Compound & Method & Remark & ΔV$_T$ [V] & Thickness increase [Å] & Formation energy E$_f$ per cation (crystalline oxide reference) [eV] \\
\hline
a-SiO$_2$/largely crystalline HfO$_2$ stack with a dipole layer of 50% Ba/50% Mg oxide, 10.9×10¹⁴ cations cm⁻² & DFT-r2SCAN & a learned potential made the glass; this method failed its lab check & -1.386 & 3.462 & -0.653 \\